First-principles data

At the r2SCAN level, Sc2MgZn (P4/mmm) shows a CIELAB lightness L* of 79, a color coordinate a* of 2, a color parameter b* of 2 and a C*_ab of 2.